La2RhPtP2 (P-6m2) by DFT (r2SCAN) => C11 209 GPa, C12 131 GPa, C13 69.9 GPa, C33 169 GPa, C44 40.5 GPa
copper manganese gallium sulfide (CuMnGaS3) (#8) by DFT (r2SCAN) => C11 127 GPa, C12 43.6 GPa, C13 59.1 GPa, C22 117 GPa, C23 57.1 GPa, C33 114 GPa